Co₂NpCl₈ [#15] by r2SCAN+U+rVV10 → main component Vzz of the EFG tensor at Co 8.34 ×10²¹ V/m², EFG asymmetry (Co) 0.60, magnitude of the Co quadrupole coupling constant 84.7 MHz, Co NQR frequency ν_NQR (highest line) 17.5 MHz
MnGaTaO₆ [#102], temp. 300 K by r2SCAN+U → lattice thermal conductivity κL of an individual 100 nm crystallite along the a axis 6.2 W m⁻¹ K⁻¹, b-axis lattice thermal conductivity of a single 100 nm grain 6.2 W m⁻¹ K⁻¹, single-grain lattice thermal conductivity κl (c axis, 100 nm grain) 5.5 W m⁻¹ K⁻¹
KLiSb2Cl8 [P-1] by r2SCAN+rVV10 → hull distance 58 meV atom⁻¹, cohesive energy per atom 2.98 eV atom⁻¹, ρ_calc 2.81 g/cm^3, ΔHf (incl. SOC) -1.419 eV atom⁻¹
β-V₂N by DFT-r2SCAN → unscreened free-electron (Drude) plasma energy 3.52 eV, smallest eigenvalue of the unscreened plasma frequency tensor 3.26 eV, lowest plasmon energy 13.94 eV, solar-weighted absorptance of an optically thick sample 40 %, visible transmittance T_vis at a film thickness of 10 nm 15 %, spectral width of the hyperbolic regime 0.00 eV
TaRu₃ [#139] by WC → theoretical Eg 0.0 eV
cubic TiAl₃ by DFT-r2SCAN (remark: without LO-TO splitting) → highest Γ-point phonon frequency 360 cm^-1
(0001)-oriented GdO surface [#156] by r2SCAN+rVV10 → surface energy 0.6 J/m^2
černýite (Cu₂CdSnS₄) by DFT-PBEsol → formation enthalpy -0.4 eV atom⁻¹
K₂Y₂USe₆ [#12] by r2SCAN+rVV10 → hull distance 11 meV atom⁻¹, cohesive energy per atom 4.88 eV atom⁻¹, ρ_calc 4.69 g/cm^3, ΔHf (incl. SOC) -1.901 eV atom⁻¹
film of rhombohedral KErS₂ (101̄4) on trigonal SiO₂ (101̄0) by r2SCAN+rVV10 → d_min (film–substrate) 2.04 Å
LaMg₂Pt₂ [#139] by DFT-r2SCAN → bulk modulus K 92 GPa
CaHfZrN₃ [#156], wavelength: 555, thickness: 200 by DFT-PBEsol → a* value -1, CIELAB b* -18, chroma √(a*² + b*²) 18, solar-weighted absorptance of a planar surface 54 %, visible light transmittance of a film 200 nm thick 9 %, width of the spectral range with hyperbolic behavior 0.17 eV
SnGeOF₂ [#12] by r2SCAN+rVV10 → mean Bader effective charge QB of Sn 1.50 e, mean Bader effective charge QB of Ge 1.42 e, mean Bader effective charge QB of O -1.31 e, mean Bader effective charge QB of F -0.81 e
WMoS₄ [#187], holes in the valence band by r2SCAN with spin–orbit coupling (remark: The undoped crystal's own electrons and holes change the coefficient by 10 μV/K or more up to 10¹⁸ per cm³ at 900 K, and the second set's often at heavier doping and lower temperature too. Those values hang on the gap, and on giving electrons and holes the same relaxation time. r2SCAN usually makes a gap too narrow. HSE06 gives these bands a gap of 1.34 eV) → maximum PF/τ at 600 K with a Seebeck coefficient of at least 100 μV/K in magnitude 8.5 ×10¹⁰ W/(m K² s), maximum PF/τ at 900 K with a Seebeck coefficient of at least 100 μV/K in magnitude 18 ×10¹⁰ W/(m K² s)
WPt₃ [#10] by DFT-r2SCAN → formation enthalpy -0.2 eV atom⁻¹
MgSn₂O₃ [#62], O vacancy defect (Vac_O), Wyckoff position 4c at (0.09, 0.25, 0.05), growth conditions giving the defect its lowest formation energy by r2SCAN with HSE06 band edges (remark: further charges may be stable) → formation energy (EF = Eg/2) 1.74 eV
Zr6MoZn5 [Cmmm] by DFT-r2SCAN → main component Vzz of the EFG tensor at Mo -1.18 ×10²¹ V/m², EFG asymmetry (Mo) 0.07, magnitude of the Mo quadrupole coupling constant 0.629 MHz, Mo NQR frequency ν_NQR (highest line) 0.189 MHz
NaAmSe₂ [#166] by r2SCAN+rVV10 → μ_0M_s 0.67 T, spin polarization of the density of states at the Fermi level 100 %
Ir3Te4Se2 [C2/m] by DFT-r2SCAN → interband imaginary permittivity ε″ at 0.5 eV 13, interband imaginary permittivity ε″ at 0.75 eV 14, interband imaginary permittivity ε″ at 1 eV 17, interband imaginary permittivity ε″ at 1.25 eV 14, interband imaginary permittivity ε″ at 1.5 eV 16, interband imaginary permittivity ε″ at 2 eV 19
K4OBr2 [I4/mmm] by r2SCAN with spin–orbit coupling → intrinsic conductivity per unit relaxation time (σ/τ) at T = 900 K 0.0020 ×10¹⁸ per Ω m s
YScRu₂ [#225] by DFT-r2SCAN → interband imaginary permittivity ε″ at 3 eV 9.7, interband imaginary permittivity ε″ at 5 eV 10
Ti3Rh2Cu2Al [Pmm2] by DFT-r2SCAN → maximum first-shell bond length around titanium 3.095 Å
CaTm₂S₄ [#62] by DFT-r2SCAN → F_vib(50 K) 35 meV atom⁻¹, F_vib(100 K) 31 meV atom⁻¹, F_vib(200 K) 15 meV atom⁻¹, F_vib(298 K) -13 meV atom⁻¹, F_vib(600 K) -139 meV atom⁻¹, F_vib(1000 K) -365 meV atom⁻¹
ErMoO₄F [#14], Mo-on-Er antisite (Mo_Er) by r2SCAN with HSE06 band edges (remark: further charges may be stable) → ZPL position for electron capture by a center of charge +2 2.75 eV, E_rel (e⁻ capture at q = +2) 0.90 eV, average phonon energy for electron capture in charge state +2 66 meV, lower-bound Huang-Rhys factor for capture of an electron by the defect with charge +2 13.6, classical CC-diagram barrier to nonradiative electron trapping by a defect of charge +2 0.96 eV, peak photon energy emitted if electron capture by the +2 charge state is radiative 1.85 eV
GaN with a Zn₀.₉Ga₀.₁O₀.₇₆N₀.₁₉ overlayer by r2SCAN with hybrid band edges (remark: a learned potential made the glass) → hole barrier height -0.10 eV
RbLa₂NbO₆ [#12] by DFT-r2SCAN → Rb a-axis RMS displacement at 298 K 0.092 Å, rms displacement u_rms of Rb along [010] at T = 298 K 0.098 Å, u_rms,∥c(Rb, 298 K) 0.116 Å, La a-axis RMS displacement at 298 K 0.073 Å, rms displacement u_rms of La along [010] at T = 298 K 0.070 Å, u_rms,∥c(La, 298 K) 0.074 Å
LaPtSnH2 [P63/mmc] by DFT-r2SCAN → closest Pt–H contact distance 1.70 Å, closest Sn–H contact distance 2.63 Å, closest La–H contact distance 2.71 Å
La(SeO4)F [C2/m] by DFT-r2SCAN → main component Vzz of the EFG tensor at La -8.29 ×10²¹ V/m², EFG asymmetry (La) 0.77, magnitude of the La quadrupole coupling constant 41.3 MHz, La NQR frequency ν_NQR (highest line) 8.29 MHz, main component Vzz of the EFG tensor at Se 3.57 ×10²¹ V/m², EFG asymmetry (Se) 0.99
YInSe₂ [#160] by r2SCAN+rVV10 → hole effective mass in the ab plane 0.42 m₀, hole effective mass along c 0.15 m₀
CsKZn₂As₂ [#164], wavelength: 630, thickness: 600, diameter: 10, bias: 0.5, gap: HSE06, bands: semilocal by AMSET (on r2SCAN's bands) → electron mobility in the photodiode 320.4 cm2/V·s, hole drift mobility in the photodiode 99.6 cm2/V·s
Ni₁₁NbO₈(BO₃)₄ [#26] by r2SCAN+U (remark: the magnetic order is undecided) → magnetic moment per atom 0.0 μB/atom
GdScGa [#139] by PET-OMat-S (machine-learned potential) → bulk modulus K 53 GPa